First-principles data

compound	symmetry	method	result
WCrIr$_6$	No. 187	r²SCAN	unscreened free-carrier plasma energy ħω_p 5.22 eV; minimum Drude plasma frequency over polarization directions 4.79 eV; total solar absorptance of an opaque surface 37 %; daylight transmittance of a 10 nm film 11 %; width of the hyperbolic frequency range 0.00 eV; mean interband ε″ (800–2500 nm) 43
La$_4$AsTe$_2$Se	No. 10	r2SCAN+rVV10	unscreened free-carrier plasma energy ħω_p 3.09 eV; minimum Drude plasma frequency over polarization directions 2.61 eV; lowest plasmon energy 1.69 eV; width Δ(ħω) of the transparency band above the plasmon 0.00 eV; total solar absorptance of an opaque surface 57 %; daylight transmittance of a 10 nm film 71 %
Sc$_4$SiC$_2$S	No. 187	r²SCAN	unscreened free-carrier plasma energy ħω_p 3.51 eV; minimum Drude plasma frequency over polarization directions 0.08 eV; lowest plasmon energy 0.92 eV; interband absorption edge 0.97 eV; width Δ(ħω) of the transparency band above the plasmon 0.06 eV; total solar absorptance of an opaque surface 55 %
Y$_4$PdS$_3$	No. 65	r²SCAN	unscreened free-carrier plasma energy ħω_p 3.08 eV; minimum Drude plasma frequency over polarization directions 2.83 eV; lowest plasmon energy 12.88 eV; total solar absorptance of an opaque surface 50 %; daylight transmittance of a 10 nm film 46 %; width of the hyperbolic frequency range 0.00 eV
Sr$_3$Mg$_2$Ag$_4$	No. 12	r²SCAN	unscreened free-carrier plasma energy ħω_p 4.35 eV; minimum Drude plasma frequency over polarization directions 3.13 eV; lowest plasmon energy 4.28 eV; width Δ(ħω) of the transparency band above the plasmon 0.00 eV; −Re(ε)/Im(ε) at a wavelength of 633 nm 1.4; total solar absorptance of an opaque surface 24 %
La$_6$Ir$_2$TeSe$_3$	No. 12	r2SCAN+rVV10	unscreened free-carrier plasma energy ħω_p 1.93 eV; minimum Drude plasma frequency over polarization directions 1.25 eV; lowest plasmon energy 11.41 eV; total solar absorptance of an opaque surface 64 %; daylight transmittance of a 10 nm film 58 %; width of the hyperbolic frequency range 0.00 eV
Ti$_4$ZnN$_2$	No. 63	r²SCAN	unscreened free-carrier plasma energy ħω_p 3.05 eV; minimum Drude plasma frequency over polarization directions 1.99 eV; lowest plasmon energy 15.55 eV; total solar absorptance of an opaque surface 45 %; daylight transmittance of a 10 nm film 24 %; width of the hyperbolic frequency range 0.00 eV
Ca$_3$Pd$_2$Bi$_3$	No. 63	r2SCAN+rVV10	unscreened free-carrier plasma energy ħω_p 2.64 eV; minimum Drude plasma frequency over polarization directions 2.17 eV; lowest plasmon energy 12.54 eV; total solar absorptance of an opaque surface 54 %; daylight transmittance of a 10 nm film 31 %; width of the hyperbolic frequency range 0.00 eV
Ag$_3$GaAl$_6$	No. 164	r²SCAN	unscreened free-carrier plasma energy ħω_p 7.68 eV; minimum Drude plasma frequency over polarization directions 6.32 eV; lowest plasmon energy 13.03 eV; −Re(ε)/Im(ε) at a wavelength of 633 nm 1.3; total solar absorptance of an opaque surface 15 %; daylight transmittance of a 10 nm film 11 %
TiV$_2$B	No. 63	r²SCAN	unscreened free-carrier plasma energy ħω_p 2.75 eV; minimum Drude plasma frequency over polarization directions 2.35 eV; lowest plasmon energy 20.86 eV; total solar absorptance of an opaque surface 42 %; daylight transmittance of a 10 nm film 19 %; width of the hyperbolic frequency range 0.00 eV
MgSc$_2$NbN$_4$	No. 10	r²SCAN	unscreened free-carrier plasma energy ħω_p 4.44 eV; minimum Drude plasma frequency over polarization directions 3.89 eV; lowest plasmon energy 1.78 eV; width Δ(ħω) of the transparency band above the plasmon 0.59 eV; total solar absorptance of an opaque surface 58 %; daylight transmittance of a 10 nm film 77 %
Nb$_4$Sn$_2$CN	No. 164	r²SCAN	unscreened free-carrier plasma energy ħω_p 5.32 eV; minimum Drude plasma frequency over polarization directions 4.23 eV; lowest plasmon energy 18.09 eV; −Re(ε)/Im(ε) at a wavelength of 633 nm 0.31; total solar absorptance of an opaque surface 38 %; daylight transmittance of a 10 nm film 27 %
TaFeB$_4$	No. 191	r²SCAN	unscreened free-carrier plasma energy ħω_p 2.68 eV; lowest plasmon energy 23.06 eV; total solar absorptance of an opaque surface 45 %; daylight transmittance of a 10 nm film 20 %; mean interband ε″ (800–2500 nm) 35
Hf$_2$TaGe$_6$	No. 21	r²SCAN	unscreened free-carrier plasma energy ħω_p 4.68 eV; minimum Drude plasma frequency over polarization directions 4.44 eV; lowest plasmon energy 18.79 eV; total solar absorptance of an opaque surface 41 %; daylight transmittance of a 10 nm film 15 %; width of the hyperbolic frequency range 0.00 eV
Y$_2$CuSi$_3$	No. 191	r²SCAN	unscreened free-carrier plasma energy ħω_p 3.42 eV; minimum Drude plasma frequency over polarization directions 3.03 eV; lowest plasmon energy 15.60 eV; total solar absorptance of an opaque surface 48 %; daylight transmittance of a 10 nm film 23 %; width of the hyperbolic frequency range 0.00 eV
Sc$_6$As$_3$PS$_2$	No. 12	r²SCAN	unscreened free-carrier plasma energy ħω_p 4.25 eV; lowest plasmon energy 18.18 eV; total solar absorptance of an opaque surface 60 %; daylight transmittance of a 10 nm film 44 %; width of the hyperbolic frequency range 0.00 eV; mean interband ε″ (800–2500 nm) 2.6
Mo$_2$Rh$_5$Ir	No. 38	r²SCAN	unscreened free-carrier plasma energy ħω_p 4.82 eV; minimum Drude plasma frequency over polarization directions 4.70 eV; lowest plasmon energy 10.13 eV; total solar absorptance of an opaque surface 33 %; daylight transmittance of a 10 nm film 7 %; width of the hyperbolic frequency range 0.00 eV
Cu$_3$Ag	No. 12	r²SCAN	unscreened free-carrier plasma energy ħω_p 8.46 eV; minimum Drude plasma frequency over polarization directions 8.41 eV; −Re(ε)/Im(ε) at a wavelength of 633 nm 1.7; total solar absorptance of an opaque surface 19 %; daylight transmittance of a 10 nm film 44 %; width of the hyperbolic frequency range 0.00 eV
Sc$_5$Ni$_2$Te	No. 140	r²SCAN	unscreened free-carrier plasma energy ħω_p 1.60 eV; minimum Drude plasma frequency over polarization directions 1.41 eV; lowest plasmon energy 14.77 eV; −Re(ε)/Im(ε) at a wavelength of 633 nm 0.04; total solar absorptance of an opaque surface 46 %; daylight transmittance of a 10 nm film 33 %
La$_3$MgIn$_2$	No. 123	r²SCAN	unscreened free-carrier plasma energy ħω_p 2.64 eV; minimum Drude plasma frequency over polarization directions 2.45 eV; lowest plasmon energy 10.15 eV; total solar absorptance of an opaque surface 41 %; daylight transmittance of a 10 nm film 21 %; width of the hyperbolic frequency range 0.00 eV
GaSn$_2$Bi	No. 160	r2SCAN+rVV10	unscreened free-carrier plasma energy ħω_p 7.29 eV; minimum Drude plasma frequency over polarization directions 6.25 eV; lowest plasmon energy 13.57 eV; −Re(ε)/Im(ε) at a wavelength of 633 nm 0.93; total solar absorptance of an opaque surface 22 %; daylight transmittance of a 10 nm film 15 %
LuRhGe	No. 62	r²SCAN	unscreened free-carrier plasma energy ħω_p 3.01 eV; minimum Drude plasma frequency over polarization directions 2.46 eV; lowest plasmon energy 16.57 eV; total solar absorptance of an opaque surface 50 %; daylight transmittance of a 10 nm film 29 %; width of the hyperbolic frequency range 0.00 eV
SrIrAl$_2$	No. 63	r²SCAN	unscreened free-carrier plasma energy ħω_p 4.24 eV; minimum Drude plasma frequency over polarization directions 1.92 eV; lowest plasmon energy 13.85 eV; −Re(ε)/Im(ε) at a wavelength of 633 nm 0.92; total solar absorptance of an opaque surface 42 %; daylight transmittance of a 10 nm film 48 %
Ba$_3$Ag$_2$Zn$_9$	No. 71	r²SCAN	unscreened free-carrier plasma energy ħω_p 3.78 eV; minimum Drude plasma frequency over polarization directions 3.00 eV; lowest plasmon energy 9.13 eV; −Re(ε)/Im(ε) at a wavelength of 633 nm 0.36; total solar absorptance of an opaque surface 36 %; daylight transmittance of a 10 nm film 30 %
Y$_3$Ir$_3$Si	No. 12	r²SCAN	unscreened free-carrier plasma energy ħω_p 2.73 eV; minimum Drude plasma frequency over polarization directions 1.76 eV; lowest plasmon energy 15.10 eV; −Re(ε)/Im(ε) at a wavelength of 633 nm 0.05; total solar absorptance of an opaque surface 43 %; daylight transmittance of a 10 nm film 22 %
Mg$_3$Ni$_2$CuIn$_3$	No. 189	r²SCAN	unscreened free-carrier plasma energy ħω_p 4.87 eV; minimum Drude plasma frequency over polarization directions 4.65 eV; lowest plasmon energy 12.17 eV; −Re(ε)/Im(ε) at a wavelength of 633 nm 0.00; total solar absorptance of an opaque surface 34 %; daylight transmittance of a 10 nm film 17 %
ScMgIrPt	No. 216	r²SCAN	unscreened free-carrier plasma energy ħω_p 4.06 eV; lowest plasmon energy 12.07 eV; −Re(ε)/Im(ε) at a wavelength of 633 nm 0.89; total solar absorptance of an opaque surface 31 %; daylight transmittance of a 10 nm film 37 %; mean interband ε″ (800–2500 nm) 58
Hf$_2$Rh$_3$Pt$_3$	No. 47	r²SCAN	unscreened free-carrier plasma energy ħω_p 4.90 eV; minimum Drude plasma frequency over polarization directions 4.49 eV; lowest plasmon energy 9.79 eV; total solar absorptance of an opaque surface 45 %; daylight transmittance of a 10 nm film 22 %; width of the hyperbolic frequency range 0.00 eV
Heusler Pd$_2$MnSb	No. 225	r²SCAN	unscreened free-carrier plasma energy ħω_p 5.24 eV; lowest plasmon energy 12.53 eV; total solar absorptance of an opaque surface 45 %; daylight transmittance of a 10 nm film 29 %; mean interband ε″ (800–2500 nm) 20
Mo$_2$RhB$_2$	No. 71	r²SCAN	unscreened free-carrier plasma energy ħω_p 4.33 eV; minimum Drude plasma frequency over polarization directions 3.53 eV; total solar absorptance of an opaque surface 38 %; daylight transmittance of a 10 nm film 15 %; width of the hyperbolic frequency range 0.00 eV; mean interband ε″ (800–2500 nm) 46
LaSi$_3$	No. 63	r²SCAN	unscreened free-carrier plasma energy ħω_p 4.92 eV; minimum Drude plasma frequency over polarization directions 1.82 eV; lowest plasmon energy 14.51 eV; −Re(ε)/Im(ε) at a wavelength of 633 nm 0.23; total solar absorptance of an opaque surface 39 %
Zr6Co23	Fm-3m	r²SCAN	unscreened free-carrier plasma energy ħω_p 2.14 eV; lowest plasmon energy 9.52 eV; −Re(ε)/Im(ε) at a wavelength of 633 nm 0.09; total solar absorptance of an opaque surface 36 %; daylight transmittance of a 10 nm film 16 %; mean interband ε″ (800–2500 nm) 60